crystal	symmetry	case	theory	result
YLuNb2O8	P-1	superlattice period 2 + 2	DFT (PBEsol)	E_f -3.27 eV/atom
BaTiOF4	Pbcm	holes	HSE06 + spin-orbit coupling	highest power factor normalised by the relaxation time at 300 K 15 ×10¹⁰ W/(m K² s); highest power factor normalised by the relaxation time at 600 K 22 ×10¹⁰ W/(m K² s); highest power factor normalised by the relaxation time at 900 K 26 ×10¹⁰ W/(m K² s)
NiAlS2	I-42d	(110) surface, 5.5 Å film	MACE-MPA-0 (machine-learned potential)	specific surface energy 0.39 J/m^2
BaAuGa2Sn	I4mm	-	r2SCAN meta-GGA	E_f -0.59 eV/atom
Ba2CuAgCd2S5	Cm	under biaxial strain of +2.25% in the (001) plane, other dimensions fixed	MACE-MPA-0+D3(BJ) (machine-learned potential)	frequency of the lowest Γ-point optical mode (negative values denote imaginary frequencies) 39.08 cm^-1
Ti7Ta8RuC16	P-1	-	r2SCAN meta-GGA	net spin moment 0.00 μ_B/atom
LiBaLuS3	C2/m	-	derived from r²SCAN, and from the RPA on the lowest face (on RPBE's orbitals, with r²SCAN's relaxation)	RPA-based ideal brittle fracture toughness K_G 0.321 MPa √m
Cu2AgB	R3m	-	r2SCAN meta-GGA	mean density of states in a window of roughly ±0.2 eV centred on E_F 0.322 states/eV per atom; intraband plasma frequency ω_p (isotropic average) 6.560 eV; intraband plasma energy for polarisation parallel to the basal plane 6.529 eV; unscreened plasma frequency along c 6.622 eV; orientationally averaged ρλ figure of merit 10.35 10⁻¹⁶ Ω m²; in-plane ρλ product 9.559 10⁻¹⁶ Ω m²